Simulation summary

## GaHgSbS (space group R3m, rhombohedral)
SevenNet-l3i5 (machine-learned potential) results
unit cell volume (hexagonal axes): 343.1 Å³
number of formula units Z: 3

## Mo6PtAg (space group Pm-3)
EAM (force field) results
unit cell volume (Z = 1): 130.2 Å³
volume per atom: 16.28 Å³

## NaCl-type vanadium monohydride
DFT-PBE results
unit cell volume (Z = 4): 61.38 Å³

## Mg5Y3 (space group I4/mmm)
MS2 results
unit cell volume: 412.2 Å³
number of atoms in the cell: 16

## ZnSc4P4S (space group R3m)
r²SCAN+SOC results
volume of the unit cell (hexagonal axes): 744.6 Å³
number of formula units Z: 3
volume per atom: 24.82 Å³

## PtNb (space group P2/m, monoclinic)
DFT-PBEsol results
unit-cell volume (6 atoms): 95.05 Å³

## antifluorite dilithium selenide (space group Fm-3m, cubic)
DFT-PBEsol results
cell volume: 210.3 Å³
number of formula units Z: 4

## Cd5HgBr12 (space group C2/m, monoclinic)
r²SCAN+rVV10 results
volume of the conventional unit cell (36 atoms): 1038 Å³

## V2HfBaO8 (space group P-3m1, trigonal)
BEEF-vdW results
volume of the unit cell: 206.6 Å³
number of atoms in the cell: 12

## In2Al5P7 (space group P3)
DFT-r2SCAN results
conventional cell volume (Z = 2): 612.6 Å³
volume per atom: 21.88 Å³

## Au4Si (space group I-42m, tetragonal)
r²SCAN+D3(BJ) results
unit cell volume: 177.1 Å³
number of atoms in the cell: 10

## Al6NP5 (space group P3m1, trigonal)
GFN1-xTB (tight binding) results
unit cell volume (12 atoms): 241.1 Å³